formula; symmetry; theory; result
O₁₆Sn₇Ti; Immm; r2SCAN; unit cell volume (Z = 2) 570.2 Å³
Li₃NbO₄; Pmn2₁; PBEsol; cell volume V (Z = 2) 177.7 Å³